compound	space group	system	functional	remark	result
AsK2P2	Fmmm	-	r2SCAN+rVV10	-	volume 28.9 Å³/atom
BiHSr2	P4/nmm	-	r2SCAN+rVV10	-	energy above hull 0.0 meV/atom; cohesive energy 3.20 eV/atom; density 5.76 g/cm³; formation energy with spin-orbit coupling -0.989 eV/atom
Na4S3Se3Zr2	Cm	-	PET-OMat-S+D3(BJ) (machine-learned potential)	-	lowest optical phonon at the zone centre (negative if imaginary) 43.24 cm⁻¹
Al4Au4La3	Immm	-	r2SCAN	-	energy of formation -0.80 eV/atom
Sc2Ru3Ga	Cmmm	-	PET-MAD-S 1.6 (machine-learned potential)	-	lowest optical phonon at the zone centre (negative if imaginary) 104.5 cm⁻¹
Ta3Zn3N	Fd-3m	-	r2SCAN	-	states at Fermi level with spin-orbit coupling 0.49 per eV per atom; cohesive energy with spin-orbit coupling 5.09 eV/atom
C4H6Cl2N2OV	P-1	-	r2SCAN+rVV10	-	bulk modulus 11 GPa
HfNbP2	R3m	-	MACE-MPA-0 (machine-learned potential)	-	elastic constant C44 100.6 GPa; Poisson's ratio (Hill average) 0.252; longitudinal speed of sound in a polycrystal 5.225 km/s; transverse speed of sound in a polycrystal 3.010 km/s; elastic Debye temperature 389.6 K
C4Ti5V	C2/m	-	r2SCAN	-	plasma frequency 2.62 eV; rms Fermi velocity 2.10 ×10⁵ m/s; resistivity times mean free path 18.0 ×10⁻¹⁶ Ω m²; lowest plasma frequency 2.23 eV; highest plasma frequency 2.98 eV; resistivity times mean free path along best axis 14.0 ×10⁻¹⁶ Ω m²
Al4Ti3Zn2	C2/m	-	r2SCAN	-	elastic constant (C11) 243 GPa; elastic constant (C12) 69.1 GPa; elastic constant (C13) 45.2 GPa; elastic constant (C22) 243 GPa; elastic constant (C23) 63.8 GPa; elastic constant (C33) 237 GPa
Na2Al2Si3O10·3H2O	Cc	-	r2SCAN	-	mean Bader charge (Na) 0.90 e; mean Bader charge (Al) 2.58 e; mean Bader charge (H) 0.61 e; mean Bader charge (Si) 3.34 e; mean Bader charge (O) -1.59 e
SmTi4N6	Cmcm	-	r2SCAN	-	density 6.01 g/cm³; energy above competing phases -30 meV/atom; states at Fermi level 0.16 per eV per atom
Al2GaP2Sb	Cm	-	MACE-MPA-0 (machine-learned potential)	without LO-TO splitting	top optical phonon 414 cm-1
AgAlO2 (silver aluminate)	Pna21	-	r2SCAN	-	mean Bader basin volume (Ag) 18.5 Å³; mean Bader basin volume (Al) 3.5 Å³; mean Bader basin volume (O) 14.5 Å³
YCoFeO5	P21/c	-	r2SCAN+U	-	mean Bader charge (Y) 2.28 e; mean Bader charge (Co) 1.69 e; mean Bader charge (Fe) 1.89 e; mean Bader charge (O) -1.17 e
ordered Mg0.25Zn0.75S	P-43m	magnesium-on-zinc antisite (MgZn), under the most favorable growth conditions for the defect	r2SCAN with HSE06 band edges	-	formation energy with Fermi level in mid gap 0.07 eV
GaS (gallium(II) sulfide)	P-6m2	fluorine atom occupying a sulfur lattice site (FS), 2i site at (2/3, 1/3, 0.15), under the growth conditions most favorable for the defect	r2SCAN+rVV10 with HSE06 band edges	-	formation energy with Fermi level at valence band top (charge +1) 0.56 eV; formation energy with Fermi level at valence band top (charge 0) 1.74 eV; formation energy with Fermi level at valence band top (charge -1) 3.08 eV
BiGaSr3	C2/m	-	HSE06	-	theoretical band gap with spin-orbit coupling 0.00 eV
MnNb2O6 (manganese niobate)	C2/m	-	r2SCAN+U	-	quadrupole coupling size (Nb) 47.5 MHz; highest NQR line (Nb) 7.59 MHz
Dy5Co19P12	P-62m	-	r2SCAN	4f moments left out	net moment 0.25 μB/atom
AsC2InSc4	P-6m2	-	r2SCAN	-	mean interband ε2 from 800 to 2500 nm 14
CaPb3S4	Cmmm	-	HSE06	-	theoretical band gap 1.02 eV
Fe4Pt	I4/m	(110) surface, 13.8 Å thick layer	PBEsol	-	net moment 2.26 μB/atom
Al2AuPdTi2	P-6m2	-	r2SCAN	-	plasma frequency 3.71 eV; rms Fermi velocity 4.36 ×10⁵ m/s; resistivity times mean free path 16.8 ×10⁻¹⁶ Ω m²; lowest plasma frequency 3.08 eV; highest plasma frequency 4.72 eV; resistivity times mean free path along best axis 11.3 ×10⁻¹⁶ Ω m²
K2HgZrI6	R3	-	r2SCAN+rVV10	-	volume 43.4 Å³/atom
KNaLaAg(BO3)2	P21/c	temperature: 300	Boltzmann equation in r2SCAN	-	mean width of the phonons, as a share of their frequency, in r2SCAN at 300 K 9.8 %
AlAsPTl	Cm	constrained to the InAlPAs lattice	M06	-	theoretical smallest direct gap 1.718 eV
GaMnS7Sm3	P63	-	r2SCAN	-	volume 21.6 Å³/atom
Mo6O24Zn7	P-1	-	r2SCAN+U	-	hole mass (at 6° from b) 7.3 m_e; hole mass (at 17° from a) 22 m_e
B2 CoGa	Pm-3m	+2% uniaxial strain along [001], other dimensions held	SG4	-	lowest optical phonon at the zone centre (negative if imaginary) 235.9 cm⁻¹
WIr4Al5	P4/mmm	-	MACE-MPA-0 (machine-learned potential)	-	lowest optical phonon at the zone centre (negative if imaginary) 58.28 cm⁻¹
alpha-lanthanum metaborate	-	fluorine atom occupying an oxygen lattice site (FO), crystallographic site 8f, atomic coordinates (0.2, 0.42, 0.5)	r2SCAN with HSE06 band edges	-	zero phonon line (hole capture at charge -1) 4.54 eV; relaxation energy (hole capture at charge -1) 2.64 eV; mean phonon energy (hole capture at charge -1) 84 meV; classical barrier to nonradiative capture (hole capture at charge -1) 0.34 eV; emission peak if radiative (hole capture at charge -1) 1.90 eV; emission width at 300 K (hole capture at charge -1) 1.15 eV